Ge0.78125Si0.21875–Ge heterointerface, pseudomorphic on Ge0.78125Si0.21875(110); HSE06 with spin–orbit coupling; electron barrier from the first layer into the second -0.066 eV; hole barrier from the first layer into the second -0.228 eV; theoretical first layer's gap 0.948 eV; theoretical second layer's gap 0.654 eV
Ga0.9375In0.0625Sb–InSb0.125As0.875 heterointerface, pseudomorphic on Ga0.9375In0.0625Sb(001); HSE06 with spin–orbit coupling; electron barrier from the first layer into the second -0.785 eV; hole barrier from the first layer into the second 0.437 eV; theoretical first layer's gap 0.478 eV; theoretical second layer's gap 0.131 eV
Si–Ge0.71875Si0.28125 heterointerface, pseudomorphic on Si0.5Ge0.5(001); HSE06 with spin–orbit coupling; electron barrier from the first layer into the second 0.572 eV; hole barrier from the first layer into the second -0.495 eV; theoretical first layer's gap 0.793 eV; theoretical second layer's gap 0.870 eV
InAs/AlSb on AlAs0.25Sb0.75(001); HSE06 with spin–orbit coupling; electron barrier from the first layer into the second 1.29 eV; hole barrier from the first layer into the second -0.250 eV; theoretical first layer's gap 0.307 eV; theoretical second layer's gap 1.34 eV; vs measured: the interface of AlSb with InAs: conduction band offset 1.35 eV (in size); the interface of InAs with AlSb: valence band offset 0.11 eV (AlSb's edge is the higher, 300 K)
GaAs–Ga0.8125Al0.1875As heterointerface, pseudomorphic on GaAs0.875P0.125(110); HSE06 with spin–orbit coupling; electron barrier from the first layer into the second 0.116 eV; hole barrier from the first layer into the second 0.106 eV; theoretical first layer's gap 1.345 eV; theoretical second layer's gap 1.567 eV
In0.75Ga0.25As0.8125Sb0.1875/AlAs0.0625Sb0.9375 on InAs(001); HSE06 with spin–orbit coupling; electron barrier from the first layer into the second 1.27 eV; hole barrier from the first layer into the second 0.0271 eV; theoretical first layer's gap 0.164 eV; theoretical second layer's gap 1.46 eV
Al0.0625Ga0.9375As0.6875P0.3125–In0.5Al0.5As0.125P0.875 heterointerface, pseudomorphic on GaAs(001); HSE06 with spin–orbit coupling; electron barrier from the first layer into the second 0.021 eV; hole barrier from the first layer into the second 0.518 eV; theoretical first layer's gap 1.616 eV; theoretical second layer's gap 2.156 eV
AlSb0.5625As0.4375–InP heterointerface, pseudomorphic on In0.5Al0.5As(001); HSE06 with spin–orbit coupling; electron barrier from the first layer into the second -0.592 eV; hole barrier from the first layer into the second 0.517 eV; theoretical first layer's gap 1.46 eV; theoretical second layer's gap 1.39 eV
β-Ga1.75Al0.25O3–β-Ga2O3 heterointerface, pseudomorphic on β-Al0.5Ga1.5O3(−201); a dielectric-dependent hybrid with spin–orbit coupling; electron barrier from the first layer into the second -0.179 eV; theoretical first layer's gap 5.361 eV; theoretical second layer's gap 5.163 eV
InAs0.9375P0.0625/In0.75Al0.25P on InAs0.1875P0.8125(001); HSE06 with spin–orbit coupling; electron barrier from the first layer into the second 0.765 eV; hole barrier from the first layer into the second 0.531 eV; theoretical first layer's gap 0.382 eV; theoretical second layer's gap 1.678 eV
Ge0.4375Si0.5625–Ge0.6875Si0.3125 heterointerface, pseudomorphic on Ge(001); HSE06 with spin–orbit coupling; electron barrier from the first layer into the second 0.243 eV; hole barrier from the first layer into the second -0.129 eV; theoretical first layer's gap 0.640 eV; theoretical second layer's gap 0.753 eV
Cd0.125Mg0.875S0.9375Se0.0625–Al0.1875Ga0.8125As0.75P0.25 heterointerface, pseudomorphic on GaAs(110); HSE06 with spin–orbit coupling (remark: this method failed a lab check: barrier for electrons); electron barrier from the first layer into the second -0.131 eV
β-Al0.25In0.25Ga1.5O3–β-AlGaO3 heterointerface, pseudomorphic on β-Al0.5Ga1.5O3(001); a dielectric-dependent hybrid with spin–orbit coupling; electron barrier from the first layer into the second 0.957 eV; theoretical first layer's gap 5.11 eV; theoretical second layer's gap 6.19 eV
PbHfO3–LaInO3 heterointerface, pseudomorphic on YSc0.25Lu0.75O3(001); a dielectric-dependent hybrid with spin–orbit coupling (remark: this method failed a lab check: barrier for electrons); electron barrier from the first layer into the second 0.872 eV
Ga0.3125Al0.6875P–GaP heterointerface, pseudomorphic on Ga0.3125Al0.6875P(001); HSE06 with spin–orbit coupling; electron barrier from the first layer into the second 0.365 eV; hole barrier from the first layer into the second -0.430 eV; theoretical first layer's gap 2.237 eV; theoretical second layer's gap 2.172 eV
PbSnO3–BiScO3 heterointerface, pseudomorphic on BiScO3(001); a dielectric-dependent hybrid with spin–orbit coupling (remark: this method failed a lab check: barrier for electrons); electron barrier from the first layer into the second 0.616 eV
SrHfO3–Sr0.5Pb0.5Zr0.25Ti0.75O3 heterointerface, pseudomorphic on KNbO3(001); a dielectric-dependent hybrid with spin–orbit coupling (remark: this method failed a lab check: barrier for electrons); electron barrier from the first layer into the second -2.299 eV
BiLu0.5Al0.5O3–KNb0.25Ta0.75O3 heterointerface, pseudomorphic on K0.5Na0.5SbO3(001); a dielectric-dependent hybrid with spin–orbit coupling (remark: this method failed a lab check: barrier for electrons); electron barrier from the first layer into the second -0.472 eV
PbGe0.75Ti0.25O3–Bi0.5La0.5AlO3 heterointerface, pseudomorphic on Bi0.5La0.5AlO3(001); a dielectric-dependent hybrid with spin–orbit coupling (remark: this method failed a lab check: barrier for electrons); electron barrier from the first layer into the second 0.735 eV
In0.6875Ga0.3125As0.1875P0.8125–Al0.125Ga0.875As0.9375P0.0625 heterointerface, pseudomorphic on GaAs(001); HSE06 with spin–orbit coupling; electron barrier from the first layer into the second 0.200 eV; hole barrier from the first layer into the second -0.148 eV; theoretical first layer's gap 1.44 eV; theoretical second layer's gap 1.49 eV
In0.6875Al0.3125As0.8125P0.1875–InP heterointerface, pseudomorphic on InP(001); HSE06 with spin–orbit coupling; electron barrier from the first layer into the second -0.042 eV; hole barrier from the first layer into the second 0.255 eV; theoretical first layer's gap 1.172 eV; theoretical second layer's gap 1.384 eV
In0.5625Al0.4375As0.875Sb0.125–Ga0.625Al0.375Sb heterointerface, pseudomorphic on GaP0.125Sb0.875(110); HSE06 with spin–orbit coupling; electron barrier from the first layer into the second 0.686 eV; hole barrier from the first layer into the second -0.647 eV; theoretical first layer's gap 0.870 eV; theoretical second layer's gap 0.908 eV
Al0.125Ga0.875As0.5625P0.4375–In0.375Ga0.625As0.125P0.875 heterointerface, pseudomorphic on GaAs(001); HSE06 with spin–orbit coupling; electron barrier from the first layer into the second -0.132 eV; hole barrier from the first layer into the second 0.179 eV; theoretical first layer's gap 1.780 eV; theoretical second layer's gap 1.828 eV
InP0.875As0.125–Al0.6875In0.3125As heterointerface, pseudomorphic on GaAs0.75Sb0.25(001); HSE06 with spin–orbit coupling; electron barrier from the first layer into the second 0.604 eV; hole barrier from the first layer into the second 0.0378 eV; theoretical first layer's gap 1.26 eV; theoretical second layer's gap 1.90 eV
β-Al1.25Ga0.75O3/β-Al0.25In0.5Ga1.25O3 on β-Ga2O3(010); a dielectric-dependent hybrid with spin–orbit coupling; electron barrier from the first layer into the second -1.574 eV; theoretical first layer's gap 6.367 eV; theoretical second layer's gap 4.582 eV
In0.6875Ga0.3125As0.0625P0.9375–InP heterointerface, pseudomorphic on InP(110); HSE06 with spin–orbit coupling; electron barrier from the first layer into the second 0.059 eV; hole barrier from the first layer into the second 0.139 eV; theoretical first layer's gap 1.187 eV; theoretical second layer's gap 1.384 eV
GaSb0.875As0.125–InAs heterointerface, pseudomorphic on InAs(110); HSE06 with spin–orbit coupling; electron barrier from the first layer into the second -0.733 eV; hole barrier from the first layer into the second 0.574 eV; theoretical first layer's gap 0.459 eV; theoretical second layer's gap 0.300 eV
Al0.25Ga0.75As0.625Sb0.375/Al0.8125Ga0.1875As0.625Sb0.375 on Al0.5Ga0.5As(110); HSE06 with spin–orbit coupling; electron barrier from the first layer into the second -0.223 eV; hole barrier from the first layer into the second 0.220 eV; theoretical first layer's gap 0.981 eV; theoretical second layer's gap 0.978 eV
AlSb0.75P0.25–InAs heterointerface, pseudomorphic on InAs(001); HSE06 with spin–orbit coupling; electron barrier from the first layer into the second -1.037 eV; hole barrier from the first layer into the second 0.113 eV; theoretical first layer's gap 1.223 eV; theoretical second layer's gap 0.300 eV
AlSb0.75As0.25–In0.8125Al0.1875As0.875Sb0.125 heterointerface, pseudomorphic on GaSb(110); HSE06 with spin–orbit coupling; electron barrier from the first layer into the second -1.114 eV; hole barrier from the first layer into the second 0.072 eV; theoretical first layer's gap 1.462 eV; theoretical second layer's gap 0.420 eV
Al0.4375Ga0.5625As/Al0.5625Ga0.4375P0.8125Sb0.1875 on GaAs(001); HSE06 with spin–orbit coupling; electron barrier from the first layer into the second -0.357 eV; hole barrier from the first layer into the second 0.076 eV; theoretical first layer's gap 1.916 eV; theoretical second layer's gap 1.634 eV
Si–Sn0.0625Ge0.9375 heterointerface, pseudomorphic on Si0.6875Ge0.3125(001); HSE06 with spin–orbit coupling; electron barrier from the first layer into the second 0.541 eV; hole barrier from the first layer into the second -1.04 eV; theoretical first layer's gap 0.918 eV; theoretical second layer's gap 0.423 eV